DFT results

Calculations on VAg3S4 (P-43m, #215) with r2SCAN+rVV10 yield a min(donor d weight at VB edge, acceptor d weight at CB edge) of 29 %.